Computed values

Crystal, Method, Remark, Result
interface between Sn (100) and N-terminated δ-MoN-type MoN (11−20), r2SCAN+rVV10, -, interfacial work of separation 0.830 J/m^2; work of adhesion (capped at twice the metal surface energy) 0.828 J/m^2; Young–Dupré contact angle 66.8 degrees; interface distance d_int 2.16 angstrom
Co₂MnGe (100) [Fm-3m] with a SrNbO₃ (010) [Pnma] overlayer, r2SCAN+rVV10, -, interfacial work of separation 1.90 J/m^2; shortest distance across the interface 2.04 angstrom; contact potential difference Φ(SrNbO₃) − Φ(Co₂MnGe) -1.87 eV
interface between Sb (0001) and MnP-type NiGe (011), r2SCAN+rVV10, -, interfacial work of separation 0.78 J/m^2; work of adhesion (capped at twice the metal surface energy) 0.60 J/m^2; Young–Dupré contact angle 0 degrees; interface distance d_int 2.01 angstrom
IrGe (011) [Pnma] with a HfW₂ (110) [Fd-3m] overlayer, r2SCAN+rVV10, -, interfacial work of separation 4.93 J/m^2; shortest distance across the interface 2.57 angstrom; contact potential difference Φ(HfW₂) − Φ(IrGe) -0.677 eV
YCuO₂ (10-10) [P6₃/mmc] with a PtSb (10-11) [P6₃/mmc] overlayer, r2SCAN+rVV10, this method failed a lab check: work of separation, interfacial work of separation 0.97 J/m^2
HgCdTe₂ (001) [P-4m2] [zincblende (100)] with a ZrN (100) [Fm-3m] overlayer, r2SCAN+rVV10, this method failed a lab check: work of separation, interfacial work of separation 1.16 J/m^2
Fm-3m YN(100) on P42/nmc ZrO2(001), r2SCAN+rVV10, -, interfacial work of separation 1.79 J/m^2; shortest distance across the interface 2.19 angstrom; interfacial dipole -1.92 eV
Ba₃In₂O₆ (001) [I4/mmm] with a CuAlO₂ (01-12) [R-3m] overlayer, r2SCAN+rVV10, -, interfacial work of separation 1.03 J/m^2; shortest distance across the interface 1.91 angstrom; interfacial dipole 1.89 eV
interface between NiAl (110) and Re-terminated rhenium diboride-type ReB₂ (0001), r2SCAN+rVV10, -, interfacial work of separation 4.35 J/m^2; work of adhesion (capped at twice the metal surface energy) 4.00 J/m^2; Young–Dupré contact angle 0 degrees; interface distance d_int 2.18 angstrom
CaAg (010) [Cmcm] with a MgAu (111) [Pm-3m] overlayer, r2SCAN+rVV10, -, interfacial work of separation 1.93 J/m^2; shortest distance across the interface 2.81 angstrom; contact potential difference Φ(MgAu) − Φ(CaAg) 1.59 eV
CoPt (001) [P4/mmm] with a ZrN (100) [Fm-3m] overlayer, r2SCAN+rVV10, -, interfacial work of separation 2.95 J/m^2; shortest distance across the interface 2.38 angstrom; contact potential difference Φ(ZrN) − Φ(CoPt) -3.00 eV
"CuInSe₂ (101) [I-42d] with a MgGeAs₂ (101) [I-42d] overlayer, lattice match 2", r2SCAN+rVV10, -, interfacial work of separation 0.92 J/m^2; minimum film–substrate interatomic distance 2.30 angstrom; interfacial dipole -0.31 eV